formula	symmetry	method	result
ilmenite-type calcium stannate	-	PBEsol	volume of the unit cell (hexagonal axes) 400.0 Å³; number of atoms in the cell 30
Li$_{3}$Bi (lithium bismuthide)	No. 194	PET-OMat-S (machine-learned potential)	volume of the unit cell (8 atoms) 169.9 Å³; volume per atom 21.23 Å³
Nb$_{2}$Ti$_{2}$GeSi	No. 99	vdW-DF-cx	volume of the unit cell 95.36 Å³; number of formula units Z 1
CrP (chromium phosphide)	No. 194	PBEsol	volume of the unit cell (4 atoms) 47.51 Å³
β-tin monosulfide	-	rev-vdW-DF2	volume of the unit cell (8 atoms) 192.9 Å³; volume per atom 24.11 Å³
HfTi2Mo2N5	R-3m	BEEF-vdW	volume of the unit cell (hexagonal axes, 30 atoms) 309.6 Å³; volume per atom 10.32 Å³
CoSnTe	P21/c	SevenNet-l3i5 (machine-learned potential)	volume of the unit cell 249.5 Å³; number of formula units Z 4; volume per atom 20.79 Å³
SrBr$_{3}$	No. 2	r²SCAN	volume of the unit cell 288.3 Å³; number of formula units Z 2; volume per atom 36.04 Å³
FrNa$_{2}$AsS$_{4}$	No. 121	PET-MAD-S 1.6 (machine-learned potential)	volume of the unit cell (16 atoms) 472.2 Å³
Na$_{5}$BrCl$_{4}$	No. 166	r²SCAN	volume of the unit cell (hexagonal axes, 30 atoms) 685.5 Å³
Ca$_{2}$AuBi	No. 225	SOGGA	volume of the unit cell 415.6 Å³; number of formula units Z 4; volume per atom 25.98 Å³
KSnPBr$_{2}$	No. 187	r²SCAN	volume of the unit cell (5 atoms) 159.9 Å³
Sc5AgS8	F-43m	N12	volume of the unit cell 1183 Å³; number of atoms in the cell 56; volume per atom 21.12 Å³
AgCd$_{3}$SeI$_{5}$	No. 8	HSE06	volume of the unit cell (Z = 2) 825.2 Å³
In15TcSe16S8	P1, no. 1	r2SCAN+rVV10	volume of the unit cell (40 atoms) 1297 Å³
NaLi3I4	Pm-3m	PBEsol	volume of the unit cell 221.9 Å³; number of formula units Z 1; volume per atom 27.74 Å³